Q: What does r2SCAN give for Zr2IrGa3 (R-3m)?
A: The cell volume (hexagonal axes) is 301.1 Å³ and the number of formula units Z is 3.

Q: What does r2SCAN give for layered perovskite Ca3Ti2O7?
A: The unit-cell volume (Z = 4) is 571.2 Å³ and the volume per atom is 11.90 Å³.

Task: estimate the MACE-MPA-0 (machine-learned potential) result for Ga2 Hf1 Ti3 (P-3m1).
Answer: unit-cell volume 101.9 Å³ and number of formula units Z 1

Q: What does r2SCAN+rVV10 give for Al2 O3 (R-3m)?
A: The volume of the unit cell (hexagonal axes) is 604.2 Å³ and the number of atoms in the cell is 60.